First-principles data

compound; space group; case; method; polar phonon's effective energy [meV]; longitudinal modulus, as AMSET was given it [GPa]
Ba2CuScO4; P4/mmm, tetragonal; temperature: 300, carriers: holes, doping: 19; r2SCAN+U; 47; 147